VASP (PBEsol) predicts that GaSb, doped with 10^20.3 cm⁻³ Be, grown at 600 °C with anion share 0.7 (remark: in holes, at the solubility limit) has a log10 of the doping limit per cm³ of 20.38.